{"compound": "Y4MnSe7", "space_group": "Cm, No. 8", "method": "r²SCAN+rVV10 and HSE06", "highest LO frequency of the IR-active modes [1/cm]": 253}
{"compound": "α-Ta5Si3", "method": "DFT (r2SCAN)", "mean force-constant self-term for Ta [N/m]": 248, "mean force-constant self-term for Si [N/m]": 245}
{"compound": "SrO2", "space_group": "Pa-3", "method": "DFT (r2SCAN)", "formation enthalpy [eV/atom]": -1.99, "lab value": "SrO2 (I4/mmm): formation enthalpy = -153.6 kcal/mol (298 K)"}
{"compound": "GeSi3C3Sn", "space_group": "P3m1, No. 156", "system": "Ge_{i} (q = 0) center, 48-atom supercell, referenced to the pure elements", "method": "hybrid DFT (HSE06)", "remark": "doubtful: it includes the strain energy of another functional's geometry", "E_f [eV]": 1.05}
{"compound": "Hf4AlSnN2", "space_group": "P-6m2, No. 187", "method": "DFT (r2SCAN)", "imaginary part of the interband dielectric function at 0.5 eV": 44, "imaginary part of the interband dielectric function at 0.75 eV": 36, "imaginary part of the interband dielectric function at 1 eV": 27, "imaginary part of the interband dielectric function at 1.25 eV": 30, "imaginary part of the interband dielectric function at 1.5 eV": 22, "imaginary part of the interband dielectric function at 2 eV": 17}
{"compound": "Zn2OS", "space_group": "I-42d, No. 122", "method": "SevenNet-0 (machine-learned potential)", "average volume per atom [Å³ per atom]": 15.8}
{"compound": "SrMg6Zn2", "space_group": "P4/mmm, No. 123", "method": "r²SCAN+rVV10", "ρ [g/cm³]": 2.90, "formation energy with respect to competing phases [meV/atom]": 3, "cohesive energy E_c [eV/atom]": 1.90, "DOS at E_F [per eV per atom]": 0.45}
{"compound": "Ba2YAg5S6", "space_group": "C2/m, No. 12", "system": "ε_biax = +1% in the (010) plane", "method": "DFT (r2SCAN)", "frequency of the lowest Γ-point optical mode (negative values denote imaginary frequencies) [1/cm]": 31.87}
{"compound": "Co2IrSi2", "space_group": "P3m1, No. 156", "method": "DFT (r2SCAN)", "mean density of states in a window of roughly ±0.2 eV centred on E_F [states/eV per atom]": 0.643, "spin polarization near the Fermi level [%]": -37.92, "highest spin moment of any atom [Bohr magnetons]": 2.136}
{"compound": "TiNbSe4", "space_group": "P-3m1, No. 164", "method": "HSE06+D3(BJ)", "second-order elastic constant C33 [GPa]": 76.45, "second-order elastic constant C44 [GPa]": 31.22, "Poisson's ratio from the Hill-averaged bulk and shear moduli": 0.193}
{"compound": "As2SSe2", "space_group": "C2/m, No. 12", "method": "HSE06+D3(BJ)", "average volume per atom [Å³ per atom]": 20.8}
{"compound": "VWN3", "space_group": "P-6m2", "method": "DFT (r2SCAN)", "magnetic moment [Bohr magnetons per atom]": 0.00}
{"compound": "RbTaF6", "space_group": "Fm-3m, No. 225", "method": "DFT (r2SCAN)", "remark": "doubtful: two programs disagree under PBEsol", "frequency of the lowest Γ-point optical mode (negative values denote imaginary frequencies) [1/cm]": 15.98}
{"compound": "Sm2Ge2O7", "space_group": "Fd-3m", "system": "(111) surface", "method": "DFT (r2SCAN)", "remark": "may be polar", "surface energy γ [J m-2]": 1.56}
{"compound": "Sc4GeSe3", "space_group": "I4/mmm, No. 139", "system": "(100) surface, top layer Sc4GeSe3, then Sc4GeSe3", "method": "DFT (r2SCAN)", "WF [eV]": 3.23}
{"compound": "SrLa2ZnO5", "space_group": "I4/mcm", "method": "DFT (r2SCAN)", "EFG tensor eigenvalue V_zz for Sr [×10²¹ V/m²]": -2.44, "asymmetry parameter η of the Sr EFG tensor": 0.00, "magnitude of C_Q(Sr) [MHz]": 18.0, "max. NQR freq. (Sr) [MHz]": 3.00, "EFG tensor eigenvalue V_zz for La [×10²¹ V/m²]": 5.71, "asymmetry parameter η of the La EFG tensor": 0.98}